Calculated properties

At the LDA level, Ta$_2$MoVC$_4$ (No. 25) shows a volume of 10.3 Å³/atom.
According to SevenNet-0 (machine-learned potential), BaRhCoSnSi (No. 44) has a volume of 22.1 Å³/atom.
According to r²SCAN, Mo$_3$V (No. 63) has a volume of 15.0 Å³/atom.
According to r²SCAN, MnCo$_2$Pd (No. 99) (at 3 gigapascals) has a volume of 12.6 Å³/atom.
According to r²SCAN, BaEu4Ca (P4/mmm) has a volume of 47.1 Å³/atom.
According to r²SCAN, CuIrO$_3$ (No. 2) has a volume of 10.8 Å³/atom.
At the r²SCAN level, SrCuAsF7 (P-1) shows a volume of 14.5 Å³/atom.
At the GGA-PBEsol level, Ag3SbS2Se2 (C2) shows a volume of 24.8 Å³/atom.